Computed values

| compound | symmetry | case | method | remark | result |
|---|---|---|---|---|---|
| rhombohedral niobium(IV) oxide | R3m, rhombohedral | - | r2SCAN+D3(BJ) | - | average DOS within approximately ±0.2 eV of the Fermi level 0.733 states/eV per atom; average Fermi velocity 2.340 10⁵ m/s |
| CuAsTeSe | R3m | - | r2SCAN+rVV10 | - | energy above the convex hull 138 meV atom⁻¹; cohesion energy 3.08 eV per atom; mass per unit volume 5.64 g/cm^3; energy of formation including the spin-orbit interaction 0.022 eV per atom |
| SrCdBi2 | I4/mmm | - | r2SCAN+rVV10 | - | principal EFG component Vzz at the Sr site 1.11 ×10²¹ V/m²; (Vxx − Vyy)/Vzz at the Sr site 0.00; abs(CQ) for Sr 8.17 MHz; highest NQR transition frequency for Sr 1.36 MHz; principal EFG component Vzz at the Cd site -2.61 ×10²¹ V/m²; (Vxx − Vyy)/Vzz at the Cd site 0.00 |
| rhombohedral ScY3Cs4Te8 | R-3m, rhombohedral | - | r2SCAN+rVV10 | - | average partial charge on cesium by Bader partitioning 0.75 e; average partial charge on yttrium by Bader partitioning 1.88 e; average partial charge on scandium by Bader partitioning 1.74 e; average partial charge on tellurium by Bader partitioning -1.30 e |
| tetragonal MnLa3N | P4/mmm, tetragonal | - | r2SCAN | doubtful | Γ-point frequency of the computational cell's topmost phonon branch 331.4 1/cm |
| orthorhombic Hf2CaBaO6 | Imm2, orthorhombic | Cl-on-O substitution (Cl_O) (site 2 of 3), on 1 of 18 sublattice sites | SevenNet-0 (machine-learned potential) | - | substitutional energy 3.6 eV |
| Pmmn Cu3Al(100) on I41/a BaAu2O4(110) | - | - | r2SCAN+rVV10 | - | shortest interfacial contact distance 1.75 Å; interfacial dipole 0.0474 eV |
| Ru4CoNi3 | Imm2 | - | r2SCAN | - | softest optical mode frequency at q = 0 (negative if unstable) 111.3 1/cm |
| tetragonal Ga6TiMg | P4/mmm, tetragonal | - | MACE-MPA-0 (machine-learned potential) | - | isotropic shear modulus μ (Hill approximation) 19.85 GPa; Hill Young's modulus EH 54.58 GPa; single-crystal elastic constant C11 99.59 GPa; single-crystal elastic constant C12 55.35 GPa; single-crystal elastic constant C13 59.13 GPa; single-crystal elastic constant C33 107.8 GPa |
| monoclinic BeCo6Si12 | Cm, monoclinic | - | r2SCAN | - | maximum on-site magnetic moment 0.74 Bohr magnetons; μ0M 0.00 T; absolute value of the spin polarization at EF 0.00 %; energy of the lowest non-ferromagnetic order relative to the ferromagnetic state -5 meV per magnetic atom |
| trigonal AlPbIO6 | P312, trigonal | - | HSE06 | - | calculated VBM–CBM gap 3.4 eV |
| trigonal SnMnSrBr6 | P-31c, trigonal | - | HSE06 | - | calculated minimum direct band gap 3.53 eV; calculated band gap with SOC 3.32 eV |